Simulation summary

According to r2SCAN, EuAgW2O8 [C2/m] has an electrons per atom (filled shells, Ag 4d) of 9.9, a band centre from the valence band top (filled shells, Ag 4d) of -1.14 eV, an electrons per atom (filled shells, Eu 5d) of 1.1, a band centre from the valence band top (filled shells, Eu 5d) of -3.73 eV, an electrons per atom (filled shells, Eu 4f) of 6.2 and a band centre from the valence band top (filled shells, Eu 4f) of -1.19 eV. According to r2SCAN, Ba7Al13 [P-3m1] has an electrons per atom (filled shells, Ba 5p) of 5.9, a band centre from the Fermi level (filled shells, Ba 5p) of -13.80 eV, an electrons per atom (filled shells, Al 3p) of 2.5 and a band centre from the Fermi level (filled shells, Al 3p) of -2.25 eV. At the r2SCAN level, Co2MnIn [P4/mmm] shows an electrons per atom (filled shells, In 5p) of 2.6 and a band centre from the Fermi level (filled shells, In 5p) of -3.75 eV. At the r2SCAN level, Fe14IrGe [Cmmm] shows an electrons per atom (filled shells, Ge 4p) of 3.3 and a band centre from the Fermi level (filled shells, Ge 4p) of -4.77 eV.